DFT results

TlHCO2 (thallium(I) formate) (space group #52), negative charge carriers (e⁻)
functional: HSE06 + SOC
peak τ-scaled power factor σS²/τ at room temperature: 5.8 ×10¹⁰ W/(m K² s)
peak τ-scaled power factor σS²/τ at 600 K: 18 ×10¹⁰ W/(m K² s)
peak τ-scaled power factor σS²/τ at 900 K: 28 ×10¹⁰ W/(m K² s)